First-principles data

compound & symmetry & theory & total magnetic moment per atom [μB/atom] \\
\hline
ZnAlAsSe & R3m & r2SCAN+rVV10 & 0.0 \\
O$_{5}$TaV & P4/n & r²SCAN & 0.0 \\
AlCoLa & P2$_{1}$/c & r²SCAN & 0.0 \\
Ag$_{6}$In$_{6}$La & P4/nbm & r²SCAN & 0.0 \\